Simulation summary

formula	symmetry	system	theory	remark	result
BaNi$_{2}$P$_{2}$O$_{8}$	R-3	germanium at the phosphorus position, 1 in every 8 substituted	r2SCAN	not the ground state; doubtful: it includes the strain energy of another functional's geometry	substitution energy 4.60 eV
Cu$_{2}$ZrTeSe$_{2}$	C2/m	-	r2SCAN + spin-orbit coupling	The undoped crystal's own electrons and holes change the coefficient by 10 μV/K or more up to 10¹⁸ per cm³ at 300 K, up to 10¹⁹ at 600 K and up to 10²⁰ at 900 K, and the second set's often at heavier doping and lower temperature too. Those values hang on the gap, and on giving electrons and holes the same relaxation time. r2SCAN usually makes a gap too narrow. HSE06 gives these bands a gap of 0.57 eV	thermoelectric power of the undoped crystal at 300 K 186 μV K⁻¹; thermoelectric power of the undoped crystal at 600 K 110 μV K⁻¹; thermoelectric power of the undoped crystal at 900 K 79 μV K⁻¹
orthorhombic LaYO$_{3}$	Pnma	at 6 gigapascals	r2SCAN	-	mean atomic volume 14.7 A^3/atom
YZnGe	P-6m2	-	r2SCAN	-	daylight transmittance of a 10 nm film 25 %; hyperbolic bandwidth 0.00 eV; average interband ε₂ between 800 and 2500 nm 6.2
BaPd$_{2}$S$_{4}$	P2$_{1}$/m	vacant sulfur site, Wyckoff 2e, x = 0.8, y = 0.25, z = 0.51	r2SCAN with HSE06 band edges	-	(1+/0) donor level above the valence band 0.55 eV; (1+/0) donor level below the conduction band 1.24 eV
NbPd$_{3}$(001)/Cu$_{2}$ZnSnS$_{4}$(100) junction	-	-	r2SCAN+rVV10	this method failed a lab check: work of separation	work of separation 2.66 J m-2
Ga2SnGeS6	Fdd2	-	HSE06	-	theoretical smallest direct band-gap energy E$_{g}$,dir 2.19 eV; theoretical band gap including spin-orbit coupling 2.19 eV; theoretical minimum direct band gap with spin-orbit coupling 2.19 eV
SnP3 on 4H-SiC(0001)	-	-	r2SCAN with HSE06 band edges	this method failed its lab check	n-SBH 0.61 eV; p-SBH 2.52 eV
TaRuSb	F-43m	holes	r2SCAN + spin-orbit coupling	The undoped crystal's own electrons and holes change the coefficient by 10 μV/K or more up to 10¹⁹ per cm³ at 900 K, and the second set's often at heavier doping and lower temperature too. Those values hang on the gap, and on giving electrons and holes the same relaxation time. HSE06 gives these bands a gap of 1.27 eV	Seebeck coefficient (1e+18 cm⁻³ doping, 900 K) 121 μV K⁻¹; Seebeck coefficient (1e+19 cm⁻³ doping, 900 K) 543 μV K⁻¹; Seebeck coefficient (1e+20 cm⁻³ doping, 900 K) 375 μV K⁻¹; Seebeck coefficient (1e+21 cm⁻³ doping, 900 K) 196 μV K⁻¹
ullmannite-type PdSbS	P2$_{1}$3	-	r2SCAN	-	imaginary part of the interband dielectric function at 3 eV 17; imaginary part of the interband dielectric function at 5 eV 6.8
Cs$_{2}$SnAs$_{2}$Te$_{6}$	P-3	-	r2SCAN+rVV10	-	electric field gradient V$_{zz}$ at As -14.7 ×10²¹ V/m²; η of the EFG at As 0.00; magnitude of C$_{Q}$(As) 111 MHz; max. NQR freq. (As) 55.3 MHz; electric field gradient V$_{zz}$ at Te 57.5 ×10²¹ V/m²; η of the EFG at Te 0.90
BaTiSi3O9	P-6c2	-	BLYP	-	single-crystal elastic constant C33 199 GPa; single-crystal elastic constant C44 53.6 GPa; single-crystal elastic constant C66 57.1 GPa